Computed values

formula; space group; method; density [g cm⁻³]; formation energy with respect to competing phases [meV/atom]; cohesion energy [eV per atom]
Ca₃Al₈MoO₁₆; No. 1; DFT (r2SCAN); 3.93; 104; 6.17